Within DFT-r2SCAN, Ti3MnB4 in Pmmm is found to have a product of resistivity and electron mean free path along the least favourable axis of 38.5 ×10⁻¹⁶ Ω m².